Calculated properties

[r2SCAN] MgZrRh (Pnma): field gradient Vzz (Mg) = 0.90 ×10²¹ V/m², field gradient's asymmetry (Mg) = 0.91, quadrupole coupling size (Mg) = 4.33 MHz, highest NQR line (Mg) = 1.16 MHz, field gradient Vzz (Zr) = 4.39 ×10²¹ V/m², field gradient's asymmetry (Zr) = 0.11
[r²SCAN+rVV10] C8H4Br2O2 (C2/c): field gradient Vzz (O) = 13.4 ×10²¹ V/m², field gradient's asymmetry (O) = 0.10, quadrupole coupling size (O) = 8.29 MHz, highest NQR line (O) = 2.48 MHz, field gradient Vzz (Br) = 77.8 ×10²¹ V/m², field gradient's asymmetry (Br) = 0.04
[r2SCAN] Mg2VSbO6 (R3): field gradient Vzz (V) = 8.17 ×10²¹ V/m², field gradient's asymmetry (V) = 0.03, quadrupole coupling size (V) = 10.3 MHz, highest NQR line (V) = 2.20 MHz, field gradient Vzz (Sb) = 0.28 ×10²¹ V/m², field gradient's asymmetry (Sb) = 0.08
[r²SCAN+rVV10] Cs3Sr2CaCl9 (P-3m1): field gradient Vzz (Sr) = -0.138 ×10²¹ V/m², field gradient's asymmetry (Sr) = 0.00, quadrupole coupling size (Sr) = 1.01 MHz, highest NQR line (Sr) = 0.169 MHz, field gradient Vzz (Ca) = 0.089 ×10²¹ V/m², field gradient's asymmetry (Ca) = 0.00
[r2SCAN] Sc4Ag2In5 (P2/m): field gradient Vzz (Ag) = 11.3 ×10²¹ V/m², field gradient's asymmetry (Ag) = 0.52
[r2SCAN] SrIr2SiAs (I4mm): field gradient Vzz (As) = 3.45 ×10²¹ V/m², field gradient's asymmetry (As) = 0.00, quadrupole coupling size (As) = 26.0 MHz, highest NQR line (As) = 13.0 MHz
[r2SCAN] HfTiNb (C2/m): field gradient Vzz (Hf) = -10.6 ×10²¹ V/m², field gradient's asymmetry (Hf) = 0.78, quadrupole coupling size (Hf) = 860 MHz, highest NQR line (Hf) = 172 MHz, field gradient Vzz (Ti) = 2.91 ×10²¹ V/m², field gradient's asymmetry (Ti) = 0.43
[r²SCAN+rVV10] Cs2SiTe2S (C2/m): field gradient Vzz (Si) = -2.40 ×10²¹ V/m², field gradient's asymmetry (Si) = 0.92, field gradient Vzz (S) = -13.1 ×10²¹ V/m², field gradient's asymmetry (S) = 0.51, quadrupole coupling size (S) = 22.0 MHz, highest NQR line (S) = 11.5 MHz
[r2SCAN] La2RuAgZn (P21/m): field gradient Vzz (Ru) = -15.4 ×10²¹ V/m², field gradient's asymmetry (Ru) = 0.19, quadrupole coupling size (Ru) = 171 MHz, highest NQR line (Ru) = 51.0 MHz, field gradient Vzz (Ag) = 6.27 ×10²¹ V/m², field gradient's asymmetry (Ag) = 0.52
[r2SCAN] Ti6CoRh (I4/mmm): field gradient Vzz (Co) = -3.20 ×10²¹ V/m², field gradient's asymmetry (Co) = 0.00, quadrupole coupling size (Co) = 32.5 MHz, highest NQR line (Co) = 6.97 MHz, field gradient Vzz (Rh) = -1.23 ×10²¹ V/m², field gradient's asymmetry (Rh) = 0.00
[r²SCAN+rVV10] Y4SiBr6 (Pbam): field gradient Vzz (Si) = -0.54 ×10²¹ V/m², field gradient's asymmetry (Si) = 0.10
[r2SCAN] Li4Cd (C2/m): field gradient Vzz (Cd) = 1.86 ×10²¹ V/m², field gradient's asymmetry (Cd) = 0.07
[r2SCAN] Pu2Pt4GaSi3 (P-4m2): field gradient Vzz (Ga) = -4.92 ×10²¹ V/m², field gradient's asymmetry (Ga) = 0.02, quadrupole coupling size (Ga) = 20.3 MHz, highest NQR line (Ga) = 10.2 MHz
[r2SCAN] Sc3IrGa3Si2 (P-62m): field gradient Vzz (Sc) = 1.58 ×10²¹ V/m², field gradient's asymmetry (Sc) = 0.42, quadrupole coupling size (Sc) = 8.41 MHz, highest NQR line (Sc) = 1.77 MHz, field gradient Vzz (Ga) = -8.16 ×10²¹ V/m², field gradient's asymmetry (Ga) = 0.46
[r2SCAN] AgGeTeO6 (C2/c): field gradient Vzz (Ag) = -13.6 ×10²¹ V/m², field gradient's asymmetry (Ag) = 0.23, field gradient Vzz (Ge) = 4.20 ×10²¹ V/m², field gradient's asymmetry (Ge) = 0.25, quadrupole coupling size (Ge) = 19.9 MHz, highest NQR line (Ge) = 3.30 MHz
[r²SCAN+rVV10] C9H16N3O2P (P21): field gradient Vzz (P) = -12.0 ×10²¹ V/m², field gradient's asymmetry (P) = 0.23